Compound; Space group; System; Functional; Remark; ω at 50% κph accumulation [cm-1]; ω at 90% κph accumulation [cm-1]
Gd2Si2O7; P41212; at 600 K; r²SCAN; -; 62; 137
InYBa2O5; Cmc2_1, #36; at 600 K; r²SCAN; -; 57; 196
FeN; F-43m; at 300 K; r²SCAN; These force constants put the top of the spectrum at 581 cm⁻¹, where frozen waves give 616, so the fit is doubtful; 85; 176
Y3O2(SeO3)2Cl; Pnma; at 300 K; r²SCAN; -; 53; 196
NiAgF3; Pnma, #62; at 300 K; r2SCAN+U; -; 50; 336
chalcopyrite GaCuS2; I-42d, #122; at 300 K; r²SCAN; -; 40; 75
defect chalcopyrite In2CdTe4; I-4, #82; at 300 K; r2SCAN+rVV10; -; 26; 49
SnCuGd3S7; P6_3, #173; at 600 K; r²SCAN; -; 33; 79